[r2SCAN shifted to the HSE06 gap] B14CaMg (Imma): calculated absorption edge offset above Eg = 0.96 eV, direct-transition absorption onset at α = 10 × 10⁴ cm⁻¹ = 3.18 eV, linear absorption coefficient (direct transitions, 589 nm) = 0.00 per μm, ideal solar conversion efficiency of a 0.5 micron thick PV cell without phonon-assisted absorption = 8.3 %